DFT results

compound; space group; functional; result
KNaTiBr6; P312; r2SCAN+rVV10; "principal EFG component V_zz at the Br site 20.7 ×10²¹ V/m²; η of the EFG at Br 0.09; size of the Br NMR quadrupolar coupling C_Q 155 MHz; highest Br NQR frequency 77.4 MHz"
BeGePAs; Cc; HSE06; computed VBM–CBM gap 1.37 eV